First-principles data

At the r²SCAN+rVV10 level, RbMgHgBr5 [C2/c] shows a mean Bader charge on rubidium atoms of 0.86 e, a mean Bader charge on magnesium atoms of 1.72 e, a mean Bader charge on mercury atoms of 0.71 e and a mean Bader charge on bromine atoms of -0.66 e.
At the r2SCAN meta-GGA level, cubic Tl<sub>2</sub>MgO<sub>4</sub> [No. 227] shows a modulus of elasticity in shear of 43 GPa and an E of 116 GPa.
According to r2SCAN meta-GGA, CuMg30AlO32 [P4/mmm] has an Al–O nearest-neighbor distance of 1.96 Å, a Mg–O nearest-neighbor distance of 1.97 Å and a Cu–O nearest-neighbor distance of 2.20 Å.
At the r2SCAN meta-GGA level, orthorhombic Zr<sub>2</sub>Cu<sub>3</sub>Ga [No. 69] shows an electronic DOS at the Fermi energy of 0.69 per eV per atom.
According to r²SCAN+U, orthorhombic YNiO<sub>3</sub> [No. 62] has a PDOS(E<sub>F</sub>) of yttrium 4d orbitals per eV per atom of Y of 0.013, a PDOS(E<sub>F</sub>) of nickel 3d orbitals per eV per atom of Ni of 0.18 and a PDOS(E<sub>F</sub>) of oxygen 2p orbitals per eV per atom of O of 0.13.
At the r²SCAN+rVV10 level, monoclinic La<sub>4</sub>OsPtBr<sub>2</sub> [No. 10] shows a mean Bader charge on lanthanum atoms of 1.41 e, a mean Bader charge on osmium atoms of -2.05 e, a mean Bader charge on platinum atoms of -1.90 e and a mean Bader charge on bromine atoms of -0.85 e.
According to HSE06 + SOC, hole carriers in orthorhombic CsLaZnTe<sub>3</sub> [No. 63] has a peak thermoelectric power factor per relaxation time at room temperature of 5.2 ×10¹⁰ W/(m K² s), a peak thermoelectric power factor per relaxation time at 600 K of 13 ×10¹⁰ W/(m K² s) and a peak thermoelectric power factor per relaxation time at 900 K of 20 ×10¹⁰ W/(m K² s).
According to r2SCAN meta-GGA, the (01-12) surface of Zr2Mn3Ni [R-3m] has a surface energy γ of 2.08 J m⁻².